DFT results

| Compound | Symmetry | Functional | Remark | Total magnetic moment [μB/formula unit] |
|---|---|---|---|---|
| CTeO5 | C2/c, No. 15 | r2SCAN+rVV10 | - | 0.00 |
| GaTi2SiN5 | P2_1/m, No. 11 | DFT-r2SCAN | - | 0.00 |
| BiCd4O(BO3)3 | Cm, No. 8 | DFT-r2SCAN | - | 0.00 |
| GeAs | R-3, No. 148 | DFT-r2SCAN | - | 0.00 |
| KMnHfS3 | Cmcm, No. 63 | DFT-r2SCAN | - | 4.00 |
| AuTl2As | P6_3/mmc, No. 194 | DFT-PBEsol | - | 0.00 |
| BaGa2Te4 | I422 | DFT-r2SCAN | - | 0.00 |
| FeMn2CoAl2 | I4/mmm, No. 139 | DFT-HSE06 | another spin order may be lower | 12.28 |
| Mn2Ir5AlB2 | P4/mbm, No. 127 | DFT-PBE | - | 0.00 |
| Ni3CuZn4 | P4/mmm, No. 123 | DFT-r2SCAN | - | 0.00 |
| Fe6Co4NiPd | C2/m, No. 12 | PBEsol+SOC | another spin order may be lower | 23.68 |
| NaCaMgSbO | Pmmm, No. 47 | r2SCAN+rVV10 | - | 0.00 |
| CoGaGe | P4/nmm, No. 129 | BLYP | - | 0.49 |
| Mn8Ni9Al18Sb | C2/m, No. 12 | DFT-r2SCAN | the magnetic order is undecided | 24.18 |
| PrMnO4 | I4_1/amd, No. 141 | DFT-r2SCAN | 4f moments left out | 0.00 |
| Sn2MnTe4 | C2/m | rVV10 | other calculations of this phase find no net moment | 3.77 |
| MnInCl6 | C2 | r2SCAN+U+rVV10 | - | 4.0 |
| sulphotsumoite (Bi3Te2S) | - | DFT-r2SCAN | - | 0.00 |
| LiMgHfB6 | P-6m2 | DFT-r2SCAN | - | 0.00 |
| Sr2(ClO4)4·5H2O | C2, No. 5 | r2SCAN+rVV10 | - | 0.00 |
| B2 FeAl | - | vdW-DF-cx | - | 0.7 |
| Be3MnAu3Cd | R3 | DFT-PBEsol | - | 0.00 |
| Sr2MnN2O8 | C2/m, No. 12 | DFT-HSE06 | doubtful: two programs disagree under PBEsol; another spin order may be lower | 5.00 |
| VPd5 | Cmmm | DFT (LDA) | other calculations of this phase find no net moment | 0.77 |